Calculated properties

| formula | symmetry | functional | result |
|---|---|---|---|
| CaPdO3 | Pnma | r2SCAN meta-GGA | effective hole mass parallel to a 1.6 m_0; hole effective mass along the c axis 2.5 m_0; effective mass of holes in the b direction 6.5 m_0 |
| BaC$_2$FeO$_6$ | P-1 | r2SCAN+U | m$_h$* at 3° from [1−10] 3.2 m_0; m$_h$* at 4° from [11−1] 20 m_0 |